hexagonal WMo2Se2Te4 in P-6m2, -4.5% biaxial strain in the (0001) plane, other dimensions held; r2SCAN+rVV10; theoretical band gap 0.45 eV
trigonal SrAl2C2 in P-3m1, +1.6% biaxial strain in the (0001) plane; PBEsol; theoretical band gap 0.40 eV
tetragonal SrFeCoSi2 in I-4m2, +0.75% biaxial strain in the (001) plane; HISS; theoretical band gap 0.00 eV
monoclinic YBi14MoAs8S12 in Cm; HSE06; theoretical band gap 0.84 eV
trigonal LaLuAl2O6 in P-3m1, at 10 GPa; PBEsol; theoretical band gap 3.45 eV
Li2TiSe3 in C2/m; HSE06; theoretical band gap 1.16 eV
Ba3Al3N5 in P-1; HSE06; theoretical band gap 2.80 eV
monoclinic Y3Sc2InN6 in C2/m, +3.6% uniaxial strain along [010]; TPSSh; theoretical band gap 1.31 eV
Ag4O2N2S in Pna21; HSE06; theoretical band gap 1.88 eV
tetragonal Mg2SnSiN4 in I-42m, -4.5% uniaxial strain along [100], other dimensions held; PBEsol; theoretical band gap 1.55 eV
tetragonal ordered BeTe0.75Se0.25 in P-4m2; r2SCAN+rVV10; theoretical band gap 2.23 eV
K2HgGeTe4 in I-42m; r2SCAN+rVV10; theoretical band gap 0.47 eV
tetragonal FeCoIr in I4mm; HSE06; theoretical band gap 0.00 eV
orthorhombic Mg2InSbN4 in Pmn2_1; r²SCAN; theoretical band gap 1.54 eV
tetragonal Sr2ScNbO6 in I4/m, on the lattice of Sr2FeNbO6; optPBE-vdW (remark: doubtful: a control may not isolate what it is meant to, or may not be quite as described); theoretical band gap 3.30 eV
CsScUSe5 in Cmcm; r2SCAN+rVV10; theoretical band gap 0.74 eV
tetragonal Ag2ZnTiTe4 in I-42m; HSE06; theoretical band gap 0.94 eV
orthorhombic TiCoNiAl in Pmmm; HISS; theoretical band gap 0.00 eV
triclinic C12H24CuN10O8 in P-1; HSE06; theoretical band gap 4.23 eV
trigonal CuAl5 in P-3m1; WC; theoretical band gap 0.00 eV
CdTe in Cmc21; RS-DDH; theoretical band gap 1.37 eV [observed: CdTe (sphalerite, F-43m): band gap 1.5 eV (at Γ)]
orthorhombic LaY2PuO8 in Cmmm; HSE06; theoretical band gap 2.14 eV
3R-molybdenum ditelluride in R3m; HSE06; theoretical band gap 1.26 eV [observed: MoTe2 (2H, P63/mmc): band gap 1.0 eV]
TaVCo in Amm2; r²SCAN; theoretical band gap 0.00 eV